Simulation summary

formula & space group & method & near-Fermi-level density of states (DOS, window half-width ≈ 0.2 eV) [states/eV per atom] & avg. Fermi velocity v$_{F}$ [10⁵ m/s] & spin polarisation near the Fermi level [%] & largest local magnetic moment (spin contribution) [Bohr magnetons] \\
\hline
TiCo & Pm-3m & r2SCAN meta-GGA & 0.581 & 4.304 & 68.05 & 1.411 \\